When KMn3FeO8 (Cm) is calculated with r2SCAN+U, the VB1–VB2 splitting in the spin channel of the VBM is 0.18 eV.
We ran r2SCAN meta-GGA on a V<sub>O</sub><sup>×</sup> center in mullite-type Al<sub>2</sub>Bi<sub>2</sub>Fe<sub>2</sub>O<sub>9</sub> and found that its total magnetic moment change ΔM upon vacancy formation is 0.00 μ_B.
When YbI2 (Pnma) is calculated with HSE06 hybrid DFT, the theoretical minimum direct energy gap is 3.306 eV and the hole effective mass (harmonic mean over directions) is 3.205 mₑ.
We ran r2SCAN meta-GGA on LaMg3Ge2 (C2/m) and found that its principal EFG component V<sub>zz</sub> at the La site is 4.47 ×10²¹ V/m², its electric field gradient asymmetry η at the lanthanum nucleus is 0.19, its absolute value of eQV_zz/h at the lanthanum nucleus is 22.3 MHz and its frequency of the uppermost La NQR line is 4.75 MHz.
When Ag<sub>2</sub>AlBaSe<sub>4</sub> (I222) is calculated with DFT (PBEsol), the Θ<sub>D</sub> (elastic) is 201.8 K.
When ordered Hf<sub>0.5</sub>Ti<sub>0.5</sub>Fe (Fm-3m) is calculated with r2SCAN meta-GGA, the E<sub>f</sub> is -0.14 eV per atom.
We ran r2SCAN with HSE06 band edges on the AlP(001)–Tm interface (remark: this method failed a lab check: a barrier's change between two contacts on one III–V crystal; this method failed a lab check: a barrier's change between two nitrides or other such compounds on Si or Ge; 4f levels left out) and found that its n-type Schottky barrier is 0.22 eV and its p-type Schottky barrier is 2.04 eV.
We ran r2SCAN+U on Cu<sub>8</sub>La<sub>8</sub>MnO<sub>17</sub> (P3m1) and found that its E<sub>f</sub> is -2.53 eV per atom.
When Sc3Se (Cmcm) is calculated with r2SCAN meta-GGA, the mean atomic volume is 21.3 Å3/atom.
When In<sub>2</sub>Sr<sub>2</sub>Zn (C2/m) is calculated with r2SCAN meta-GGA, the interband ε<sub>2</sub> at 3 eV is 11 and the interband ε<sub>2</sub> at 5 eV is 4.1.
We ran r2SCAN+rVV10 on Cs<sub>2</sub>O<sub>2</sub>Se<sub>2</sub>U (C2/m) and found that its E_above_hull is 0.0 meV per atom, its cohesive energy of the solid is 4.94 eV per atom, its mass per unit volume is 5.65 g/cm^3 and its ΔH<sub>f</sub> (incl. SOC) is -2.296 eV per atom.
When AlMoO<sub>4</sub>Zn (Cmcm) is calculated with r2SCAN+U, the C44 is 62.2 GPa, the C55 is 39.5 GPa and the C66 is 49.7 GPa.